First-principles data

La3Rh2Cu4 (space group C2/m) by DFT-r2SCAN → hull distance 52 meV atom⁻¹, cohesive energy 4.64 eV per atom, N(EF) 0.46 per eV per atom, γ_band 9.63 mJ/(mol K²), ρ 7.78 g cm⁻³
BaAuSb₂ (space group Cmcm) by r2SCAN+rVV10 → hull distance 54 meV atom⁻¹, cohesive energy 3.65 eV per atom, N(EF) 0.34 per eV per atom, γ_band 3.16 mJ/(mol K²), ρ 8.06 g cm⁻³, SOC-corrected formation energy -0.747 eV per atom
Nb₂FeIr₅ (space group Amm2) by DFT-r2SCAN → hull distance 38 meV atom⁻¹, cohesive energy 7.19 eV per atom, N(EF) 0.59 per eV per atom, γ_band 11.12 mJ/(mol K²), ρ 17.04 g cm⁻³, SOC-corrected formation energy -0.547 eV per atom
Cs₃Bi₂ (space group C2/c) by r2SCAN+rVV10 → hull distance 22 meV atom⁻¹, cohesive energy 2.02 eV per atom, N(EF) 0.59 per eV per atom, γ_band 7.00 mJ/(mol K²), ρ 5.36 g cm⁻³, SOC-corrected formation energy -0.578 eV per atom
TaCrNi₁₄ (space group P4/mmm) by DFT-r2SCAN → hull distance 38 meV atom⁻¹, cohesive energy 4.83 eV per atom, N(EF) 1.20 per eV per atom, γ_band 45.1 mJ/(mol K²), ρ 9.92 g cm⁻³, SOC-corrected formation energy -0.049 eV per atom
Sr3Mg7In4 (space group C2/m) by DFT-r2SCAN → hull distance 7 meV atom⁻¹, cohesive energy 2.24 eV per atom, N(EF) 0.45 per eV per atom, γ_band 14.8 mJ/(mol K²), ρ 3.80 g cm⁻³
FrRbTe₄ (space group P4/mmm) by r2SCAN+rVV10 → hull distance 68 meV atom⁻¹, N(EF) 0.26 per eV per atom, γ_band 3.66 mJ/(mol K²), ρ 5.45 g cm⁻³, SOC-corrected formation energy -0.670 eV per atom
YNiAu (space group C2/m) by DFT-r2SCAN → hull distance 65 meV atom⁻¹, cohesive energy 4.68 eV per atom, N(EF) 0.68 per eV per atom, γ_band 4.83 mJ/(mol K²), ρ 10.2 g cm⁻³, SOC-corrected formation energy -0.635 eV per atom